At the r2SCAN+rVV10 level, Bi3AuS5 (C2/m) shows a convex hull distance ΔE_hull of 45 meV per atom, a cohesive energy of 3.32 eV per atom, a calculated density of 7.24 g/cm^3 and a formation energy E_f calculated with spin–orbit coupling (SOC) of -0.239 eV per atom. According to r2SCAN+rVV10, triclinic C₁₆H₁₃ClO₂ (P1) has a convex hull distance ΔE_hull of 220 meV per atom, a cohesive energy of 5.14 eV per atom and a calculated density of 1.43 g/cm^3. At the r2SCAN+rVV10 level, monoclinic Ba₂AgAlS₄ (P2₁/c) shows a convex hull distance ΔE_hull of 0.0 meV per atom, a cohesive energy of 4.69 eV per atom and a calculated density of 4.41 g/cm^3. At the r2SCAN+rVV10 level, monoclinic RbSc₅Se₈ (C2/m) shows a convex hull distance ΔE_hull of 0.0 meV per atom, a cohesive energy of 5.07 eV per atom and a calculated density of 4.41 g/cm^3. At the r²SCAN level, Ag5Br2F3 (C2/m) shows a convex hull distance ΔE_hull of 0.0 meV per atom, a cohesive energy of 2.85 eV per atom and a calculated density of 6.86 g/cm^3. According to r2SCAN+rVV10, monoclinic C₁₆H₁₄BN₆Tl (P2₁) has a convex hull distance ΔE_hull of 259 meV per atom, a cohesive energy of 5.09 eV per atom, a calculated density of 2.14 g/cm^3 and a formation energy E_f calculated with spin–orbit coupling (SOC) of 0.008 eV per atom. At the r2SCAN+rVV10 level, rhombohedral Rb₄BiNp₃S₈ (R3̄m) shows a convex hull distance ΔE_hull of 0.0 meV per atom, a cohesive energy of 4.51 eV per atom, a calculated density of 5.51 g/cm^3 and a formation energy E_f calculated with spin–orbit coupling (SOC) of -1.623 eV per atom. At the r2SCAN+rVV10 level, tetragonal Tl₂ZnGeSe₄ (I4̄2m) shows a convex hull distance ΔE_hull of 0.0 meV per atom, a cohesive energy of 3.19 eV per atom, a calculated density of 6.94 g/cm^3 and a formation energy E_f calculated with spin–orbit coupling (SOC) of -0.499 eV per atom. At the r²SCAN level, SrCaHfTiO6 (F-43m) shows a convex hull distance ΔE_hull of 79 meV per atom, a cohesive energy of 6.67 eV per atom, a calculated density of 5.89 g/cm^3 and a formation energy E_f calculated with spin–orbit coupling (SOC) of -3.474 eV per atom. At the r²SCAN level, rhombohedral K₂AgAl₃F₁₂ (R3̄m) shows a convex hull distance ΔE_hull of 11 meV per atom, a cohesive energy of 4.86 eV per atom and a calculated density of 3.39 g/cm^3. At the r2SCAN+rVV10 level, rhombohedral NaCdBr₃ (R3̄) shows a convex hull distance ΔE_hull of 24 meV per atom, a cohesive energy of 2.71 eV per atom and a calculated density of 4.38 g/cm^3. According to r²SCAN, monoclinic CsTi₃O(PO₄)(P₂O₇)₂ (Cm) has a convex hull distance ΔE_hull of 0.0 meV per atom, a cohesive energy of 5.81 eV per atom and a calculated density of 3.01 g/cm^3. According to r2SCAN+U, double perovskite NiMnIn₂O₆ has a convex hull distance ΔE_hull of 43 meV per atom and a calculated density of 7.00 g/cm^3. According to r²SCAN, monoclinic Ag₂Cr₂SbS₆ (C2/m) has a convex hull distance ΔE_hull of 49 meV per atom, a cohesive energy of 3.58 eV per atom, a calculated density of 4.21 g/cm^3 and a formation energy E_f calculated with spin–orbit coupling (SOC) of -0.573 eV per atom. At the r²SCAN level, monoclinic PbGe₄Se₅ (C2/m) shows a convex hull distance ΔE_hull of 105 meV per atom, a cohesive energy of 3.32 eV per atom, a calculated density of 6.23 g/cm^3 and a formation energy E_f calculated with spin–orbit coupling (SOC) of -0.203 eV per atom. According to r²SCAN, Sr2InTiS5 (Cmc21) has a convex hull distance ΔE_hull of 58 meV per atom, a cohesive energy of 4.55 eV per atom and a calculated density of 3.95 g/cm^3. According to r2SCAN+rVV10, cubic Cs₂KGdI₆ (Fm3̄m) has a convex hull distance ΔE_hull of 49 meV per atom, a cohesive energy of 3.23 eV per atom, a calculated density of 4.10 g/cm^3 and a formation energy E_f calculated with spin–orbit coupling (SOC) of -1.669 eV per atom. According to r2SCAN+rVV10, orthorhombic Ca₃BrCl₅ (Cmmm) has a convex hull distance ΔE_hull of 16 meV per atom, a cohesive energy of 4.34 eV per atom and a calculated density of 2.42 g/cm^3. According to r2SCAN+rVV10, triclinic C₁₈H₂₀MnN₄O₈ (P1̄) has a convex hull distance ΔE_hull of 185 meV per atom, a cohesive energy of 4.94 eV per atom and a calculated density of 1.70 g/cm^3. According to r2SCAN+rVV10, orthorhombic Ba₂SrS₃ (Immm) has a convex hull distance ΔE_hull of 17 meV per atom, a cohesive energy of 5.05 eV per atom and a calculated density of 4.11 g/cm^3. At the r2SCAN+rVV10 level, Tl3YS3 (P21/m) shows a convex hull distance ΔE_hull of 0.0 meV per atom, a cohesive energy of 4.13 eV per atom, a calculated density of 6.67 g/cm^3 and a formation energy E_f calculated with spin–orbit coupling (SOC) of -1.124 eV per atom. At the r²SCAN level, orthorhombic CaYCuS₃ (Pnma) shows a convex hull distance ΔE_hull of 31 meV per atom, a cohesive energy of 5.03 eV per atom and a calculated density of 4.03 g/cm^3. According to r²SCAN, rhombohedral CaIn₂HfO₆ (R3) has a convex hull distance ΔE_hull of 67 meV per atom, a cohesive energy of 5.71 eV per atom, a calculated density of 6.90 g/cm^3 and a formation energy E_f calculated with spin–orbit coupling (SOC) of -2.683 eV per atom. According to r2SCAN+U, rhombohedral LiCr₂TaO₆ (R3) has a convex hull distance ΔE_hull of 68 meV per atom, a calculated density of 6.29 g/cm^3 and a formation energy E_f calculated with spin–orbit coupling (SOC) of -2.636 eV per atom.